DFT results

Q: What does r2SCAN+U give for NiGa2SnO6 (R3, No. 146)?
A: The principal component of the electric field gradient at the nickel site is 0.00 ×10²¹ V/m², the principal component of the electric field gradient at the tin site is 3.88 ×10²¹ V/m² and the Sn-site field-gradient asymmetry parameter is 0.00.

Q: What does r2SCAN+U give for tetragonal rutile VO2?
A: The principal component of the electric field gradient at the vanadium site is 4.30 ×10²¹ V/m², the V-site field-gradient asymmetry parameter is 0.28, the magnitude of the V quadrupole coupling constant is 5.40 MHz, the max. NQR freq. (V) is 1.15 MHz, the principal component of the electric field gradient at the oxygen site is -2.57 ×10²¹ V/m² and the O-site field-gradient asymmetry parameter is 0.30.

Task: estimate the r²SCAN result for K3Ag2O4 (Cmcm, No. 63).
Answer: principal component of the electric field gradient at the oxygen site -10.3 ×10²¹ V/m², O-site field-gradient asymmetry parameter 0.80, magnitude of the O quadrupole coupling constant 6.39 MHz and max. NQR freq. (O) 1.75 MHz

Q: What does r²SCAN give for Ta5Ir4Pd (P4/mmm)?
A: The principal component of the electric field gradient at the palladium site is -4.37 ×10²¹ V/m², the Pd-site field-gradient asymmetry parameter is 0.00, the magnitude of the Pd quadrupole coupling constant is 69.8 MHz and the max. NQR freq. (Pd) is 20.9 MHz.

Task: estimate the r²SCAN result for Li3SrVN3 (R-3).
Answer: principal component of the electric field gradient at the nitrogen site 3.22 ×10²¹ V/m², N-site field-gradient asymmetry parameter 0.72, magnitude of the N quadrupole coupling constant 1.59 MHz and max. NQR freq. (N) 1.48 MHz

Q: What does r2SCAN+rVV10 give for NbI2Br2 (Immm, No. 71)?
A: The principal component of the electric field gradient at the niobium site is 1.04 ×10²¹ V/m², the Nb-site field-gradient asymmetry parameter is 0.06, the magnitude of the Nb quadrupole coupling constant is 8.05 MHz, the max. NQR freq. (Nb) is 1.34 MHz, the principal component of the electric field gradient at the bromine site is 11.9 ×10²¹ V/m² and the Br-site field-gradient asymmetry parameter is 0.24.

Q: What does r²SCAN give for Sc2PtSn (P4/mmm, No. 123)?
A: The principal component of the electric field gradient at the scandium site is 0.41 ×10²¹ V/m², the Sc-site field-gradient asymmetry parameter is 0.00, the magnitude of the Sc quadrupole coupling constant is 2.20 MHz, the max. NQR freq. (Sc) is 0.472 MHz, the principal component of the electric field gradient at the tin site is -15.8 ×10²¹ V/m² and the Sn-site field-gradient asymmetry parameter is 0.00.

Task: estimate the r2SCAN+U+rVV10 result for Tl2MoBr4Cl2 (C2/m).
Answer: principal component of the electric field gradient at the chlorine site 9.73 ×10²¹ V/m², Cl-site field-gradient asymmetry parameter 0.57, magnitude of the Cl quadrupole coupling constant 19.2 MHz and max. NQR freq. (Cl) 10.1 MHz

Q: What does r²SCAN give for CaCu2O4 (Pmna, No. 53)?
A: The principal component of the electric field gradient at the calcium site is -1.45 ×10²¹ V/m², the Ca-site field-gradient asymmetry parameter is 0.05, the magnitude of the Ca quadrupole coupling constant is 1.43 MHz, the max. NQR freq. (Ca) is 0.307 MHz, the principal component of the electric field gradient at the copper site is -9.52 ×10²¹ V/m² and the Cu-site field-gradient asymmetry parameter is 0.02.

Q: What does r²SCAN give for YCu5Ga2 (Immm, No. 71)?
A: The principal component of the electric field gradient at the yttrium site is -5.50 ×10²¹ V/m², the Y-site field-gradient asymmetry parameter is 0.48, the principal component of the electric field gradient at the gallium site is -5.25 ×10²¹ V/m², the Ga-site field-gradient asymmetry parameter is 0.60, the magnitude of the Ga quadrupole coupling constant is 21.7 MHz and the max. NQR freq. (Ga) is 11.5 MHz.

Task: estimate the r²SCAN result for BaRh2GeP (I4mm, No. 107).
Answer: principal component of the electric field gradient at the germanium site -3.53 ×10²¹ V/m², Ge-site field-gradient asymmetry parameter 0.00, magnitude of the Ge quadrupole coupling constant 16.7 MHz, max. NQR freq. (Ge) 2.79 MHz, principal component of the electric field gradient at the phosphorus site -1.71 ×10²¹ V/m² and P-site field-gradient asymmetry parameter 0.00

Task: estimate the r2SCAN+rVV10 result for BaGe2S5 (Fd-3m).
Answer: principal component of the electric field gradient at the barium site -13.7 ×10²¹ V/m², Ba-site field-gradient asymmetry parameter 0.00, magnitude of the Ba quadrupole coupling constant 78.0 MHz, max. NQR freq. (Ba) 39.0 MHz, principal component of the electric field gradient at the germanium site -5.07 ×10²¹ V/m² and Ge-site field-gradient asymmetry parameter 0.00

Task: estimate the r2SCAN+rVV10 result for WMo2Te2Se2S2 (P3m1, No. 156).
Answer: principal component of the electric field gradient at the tungsten site -20.0 ×10²¹ V/m² and W-site field-gradient asymmetry parameter 0.00

Q: What does r2SCAN+rVV10 give for AgBiTe2 (Pnma, No. 62)?
A: The principal component of the electric field gradient at the silver site is -6.74 ×10²¹ V/m², the Ag-site field-gradient asymmetry parameter is 0.13, the principal component of the electric field gradient at the bismuth site is -10.2 ×10²¹ V/m², the Bi-site field-gradient asymmetry parameter is 0.79, the magnitude of the Bi quadrupole coupling constant is 104 MHz and the max. NQR freq. (Bi) is 16.5 MHz.

Task: estimate the r2SCAN+U result for Sr4FeOsO8 (Cmmm, No. 65).
Answer: principal component of the electric field gradient at the iron site -4.81 ×10²¹ V/m² and Fe-site field-gradient asymmetry parameter 0.03

Q: What does r2SCAN+rVV10 give for RbThTe2Br (P2_1/m, No. 11)?
A: The principal component of the electric field gradient at the rubidium site is -1.57 ×10²¹ V/m², the Rb-site field-gradient asymmetry parameter is 0.29, the magnitude of the Rb quadrupole coupling constant is 5.06 MHz, the max. NQR freq. (Rb) is 2.56 MHz, the principal component of the electric field gradient at the thorium site is 5.73 ×10²¹ V/m² and the Th-site field-gradient asymmetry parameter is 0.07.

Task: estimate the r2SCAN+rVV10 result for C26H24Br2CoN4O8 (P-1, No. 2).
Answer: principal component of the electric field gradient at the cobalt site -12.4 ×10²¹ V/m², Co-site field-gradient asymmetry parameter 0.94, magnitude of the Co quadrupole coupling constant 126 MHz, max. NQR freq. (Co) 24.5 MHz, principal component of the electric field gradient at the bromine site 73.3 ×10²¹ V/m² and Br-site field-gradient asymmetry parameter 0.09

Task: estimate the r²SCAN result for monoclinic RbH2PO4 (P2_1/c, No. 14).
Answer: principal component of the electric field gradient at the rubidium site -1.51 ×10²¹ V/m², Rb-site field-gradient asymmetry parameter 0.17, magnitude of the Rb quadrupole coupling constant 4.87 MHz, max. NQR freq. (Rb) 2.45 MHz, principal component of the electric field gradient at the phosphorus site -2.37 ×10²¹ V/m² and P-site field-gradient asymmetry parameter 0.91

Q: What does r²SCAN give for Sr2AgGa3 (Fmmm, No. 69)?
A: The principal component of the electric field gradient at the silver site is 18.0 ×10²¹ V/m² and the Ag-site field-gradient asymmetry parameter is 0.05.

Task: estimate the r²SCAN result for Ag2TaV2S6 (P-1).
Answer: principal component of the electric field gradient at the silver site 11.8 ×10²¹ V/m², Ag-site field-gradient asymmetry parameter 0.97, principal component of the electric field gradient at the tantalum site -8.14 ×10²¹ V/m², Ta-site field-gradient asymmetry parameter 0.79, magnitude of the Ta quadrupole coupling constant 624 MHz and max. NQR freq. (Ta) 125 MHz

Q: What does r2SCAN+U give for Ni2ScSbO6 (R3)?
A: The principal component of the electric field gradient at the scandium site is 0.99 ×10²¹ V/m², the Sc-site field-gradient asymmetry parameter is 0.00, the magnitude of the Sc quadrupole coupling constant is 5.28 MHz, the max. NQR freq. (Sc) is 1.13 MHz, the principal component of the electric field gradient at the antimony site is 1.32 ×10²¹ V/m² and the Sb-site field-gradient asymmetry parameter is 0.00.

Q: What does r2SCAN+rVV10 give for C14H15Cl2N3Zn (P-1, No. 2)?
A: The principal component of the electric field gradient at the zinc site is 3.86 ×10²¹ V/m², the Zn-site field-gradient asymmetry parameter is 0.97, the magnitude of the Zn quadrupole coupling constant is 11.4 MHz and the max. NQR freq. (Zn) is 3.03 MHz.

Task: estimate the r²SCAN result for Ca2AgGe2Si (Fmmm, No. 69).
Answer: principal component of the electric field gradient at the silver site 12.3 ×10²¹ V/m², Ag-site field-gradient asymmetry parameter 0.22, principal component of the electric field gradient at the germanium site 4.59 ×10²¹ V/m², Ge-site field-gradient asymmetry parameter 0.06, magnitude of the Ge quadrupole coupling constant 21.8 MHz and max. NQR freq. (Ge) 3.62 MHz

Task: estimate the r2SCAN+U result for NaEuCu2F8 (I422, No. 97).
Answer: principal component of the electric field gradient at the sodium site 0.26 ×10²¹ V/m², Na-site field-gradient asymmetry parameter 0.00, magnitude of the Na quadrupole coupling constant 0.655 MHz, max. NQR freq. (Na) 0.327 MHz, principal component of the electric field gradient at the copper site -16.9 ×10²¹ V/m² and Cu-site field-gradient asymmetry parameter 0.05

Q: What does r²SCAN give for CaLa2Sn (P4/mmm, No. 123)?
A: The principal component of the electric field gradient at the calcium site is -0.16 ×10²¹ V/m², the Ca-site field-gradient asymmetry parameter is 0.00, the magnitude of the Ca quadrupole coupling constant is 0.161 MHz, the max. NQR freq. (Ca) is 0.034 MHz, the principal component of the electric field gradient at the lanthanum site is 9.73 ×10²¹ V/m² and the La-site field-gradient asymmetry parameter is 0.22.

Task: estimate the r2SCAN+rVV10 result for PbInSbBr6 (P-31c, No. 163).
Answer: principal component of the electric field gradient at the lead site 3.07 ×10²¹ V/m², Pb-site field-gradient asymmetry parameter 0.00, principal component of the electric field gradient at the indium site 0.45 ×10²¹ V/m², In-site field-gradient asymmetry parameter 0.00, magnitude of the In quadrupole coupling constant 8.45 MHz and max. NQR freq. (In) 1.41 MHz

Task: estimate the r2SCAN+U result for Ba2CaBi2CuF14 (C2/c).
Answer: principal component of the electric field gradient at the copper site -22.0 ×10²¹ V/m², Cu-site field-gradient asymmetry parameter 0.58, magnitude of the Cu quadrupole coupling constant 117 MHz and max. NQR freq. (Cu) 61.7 MHz

Q: What does r²SCAN give for Ba3Co4Ga4 (I-42m, No. 121)?
A: The principal component of the electric field gradient at the cobalt site is -0.89 ×10²¹ V/m², the Co-site field-gradient asymmetry parameter is 0.71, the magnitude of the Co quadrupole coupling constant is 9.02 MHz, the max. NQR freq. (Co) is 1.83 MHz, the principal component of the electric field gradient at the gallium site is -10.1 ×10²¹ V/m² and the Ga-site field-gradient asymmetry parameter is 0.09.

Task: estimate the r²SCAN result for Mn2GaC MAX phase (P6_3/mmc, No. 194).
Answer: principal component of the electric field gradient at the manganese site -0.98 ×10²¹ V/m², Mn-site field-gradient asymmetry parameter 0.00, magnitude of the Mn quadrupole coupling constant 7.83 MHz, max. NQR freq. (Mn) 2.35 MHz, principal component of the electric field gradient at the gallium site -9.91 ×10²¹ V/m² and Ga-site field-gradient asymmetry parameter 0.00

Q: What does r2SCAN+rVV10 give for Tl2YInI6 (R3, No. 146)?
A: The principal component of the electric field gradient at the yttrium site is 0.074 ×10²¹ V/m², the Y-site field-gradient asymmetry parameter is 0.00, the principal component of the electric field gradient at the indium site is 1.78 ×10²¹ V/m², the In-site field-gradient asymmetry parameter is 0.00, the magnitude of the In quadrupole coupling constant is 33.2 MHz and the max. NQR freq. (In) is 5.54 MHz.

Q: What does r²SCAN give for La4AuSn (P2_1/m, No. 11)?
A: The principal component of the electric field gradient at the tin site is 2.56 ×10²¹ V/m².

Q: What does r²SCAN give for CaIn2ZrO6 (R3, No. 146)?
A: The principal component of the electric field gradient at the calcium site is 2.40 ×10²¹ V/m², the Ca-site field-gradient asymmetry parameter is 0.00, the magnitude of the Ca quadrupole coupling constant is 2.37 MHz, the max. NQR freq. (Ca) is 0.508 MHz, the principal component of the electric field gradient at the zirconium site is 5.39 ×10²¹ V/m² and the Zr-site field-gradient asymmetry parameter is 0.00.